First-principles data

TbHoCl6 (space group C2) was studied in r2SCAN+rVV10, where its hole mass (at 3° from the normal to the ab plane) equals 0.89 m_e, its hole mass (at 3° from a) equals 4.5 m_e and its hole mass (along b) equals 5.0 m_e.